Simulation summary

Calculations on electrons as charge carriers in half-Heusler TiIrSb with r2SCAN with spin–orbit coupling (remark: The undoped crystal's own electrons and holes change the coefficient by 10 μV/K or more up to 10¹⁹ per cm³ at 900 K, and the second set's often at heavier doping and lower temperature too. Those values hang on the gap, and on giving electrons and holes the same relaxation time. HSE06 gives these bands a gap of 1.59 eV) yield a maximum power factor per unit relaxation time (PF/τ) for Seebeck magnitudes ≥ 100 μV/K at 300 K of 11 ×10¹⁰ W/(m K² s).

Calculations on monoclinic Ag2CdSnSe4 (silver cadmium tin selenide) [Pm] with r2SCAN+rVV10 yield a density of states at the Fermi level of 0.047 per eV per atom.

With r2SCAN+rVV10, we obtain for monoclinic SrAl2Cl8 (strontium aluminum chloride) [P2/c] an unsigned quadrupole coupling constant (QCC) of Al of 1.99 MHz and a highest pure quadrupole resonance frequency of aluminum of 0.579 MHz.

With HSE06 with spin–orbit coupling, we obtain for orthorhombic Cu2SiSeS2 [Imm2] a Seebeck coefficient Sa of the undoped material at 600 K of -483 uV/K, a Seebeck coefficient Sa of the undoped material at 900 K of -393 uV/K, a Seebeck coefficient Sb of the undoped material at 600 K of -1126 uV/K, a Seebeck coefficient Sb of the undoped material at 900 K of -730 uV/K, an undoped c-axis Seebeck coefficient at 600 K of 459 uV/K and an undoped c-axis Seebeck coefficient at 900 K of 338 uV/K.

With r2SCAN, we obtain for rhombohedral ordered ZnSn0.5Ge0.5O3 [R3] a V/N of 10.4 Å3/atom.

Calculations on LaRhTeO6 [P-31c] (at 300 K) with r2SCAN yield a lattice heat conductivity of 8.0 W/m·K, a phonon thermal conductivity of the isotopically pure crystal of 8.0 W/m·K, a phonon thermal conductivity κph in grains of size 100 nm of 5.7 W/m·K, a phonon thermal diffusivity Dph of 3.5 mm²/s, a constant-volume heat capacity of 2.27 MJ/(m³ K) and an anharmonic phonon line width in % of frequency (heat-capacity-weighted average) of 0.91.

With r2SCAN with spin–orbit coupling, we obtain for orthorhombic Ce(AsO4)F [Pnma] a hole-band spin splitting of 0.00 meV, a VB spin-splitting coefficient α of 0.00 eV Å, a SOC-induced conduction-band spin splitting of 0.00 meV and a SOC-induced spin-splitting parameter α (conduction band) of 0.00 eV Å.

With CHGNet 0.3.0 (machine-learned potential), we obtain for orthorhombic ScVO3 (scandium vanadium oxide) [Pnma] (uniaxial strain ε = +0.5% along [010]) a V/N of 10.8 Å3/atom.

With r2SCAN+U, we obtain for triclinic KCo(CO3)(PO4) [P-1] a m*_DOS (electrons) of 2.6 m_e, a CB effective density of states at 300 K of 1.1e+20 per cm³, an E(next same-spin CB) − E(lowest CB) of 0.16 eV, a separation between Ec↑ and Ec↓ of 0.45 eV, a hole effective mass of 4.6 m_e and a mh* (DOS) of 4.5 m_e.

With r2SCAN, we obtain for a (100) slab of monoclinic CdAl4O7 (cadmium aluminum oxide) [C2/c] (half a layer of CdO termination above AlO2, from the bulk band edges) a surface ionisation energy of 6.89 eV.

With r2SCAN+rVV10, we obtain for rhombohedral Bi3ScS6 (bismuth scandium sulfide) [R-3] a cv at 298 K of 0.270 kJ/(kg K).

With r2SCAN+rVV10, we obtain for monoclinic Bi2ZnO4 (bismuth zinc oxide) [C2/m] a magnetic moment per atom of 0.00 μB/atom.